Calculated properties

[DFT (PBEsol)] SrPb2Br5Cl (space group #8) (remark: without LO-TO splitting): highest-frequency Γ mode without LO–TO splitting = 183 cm⁻¹